Calculations on Ga$_2$Mn$_9$Ti$_6$Si [C222$_1$] with DFT-r2SCAN yield a shear modulus of 86 GPa and a Young modulus of 194 GPa.

With DFT-r2SCAN, we obtain for V$_2$ZrBaO$_8$ [P$\bar{3}$m1] a shear modulus of 29.7 GPa, a Young modulus of 78.1 GPa, a Poisson's ratio of 0.31, a calculated density of 3.80 g/cm3, a bulk modulus B of 68.3 GPa and a universal anisotropic index of 0.93.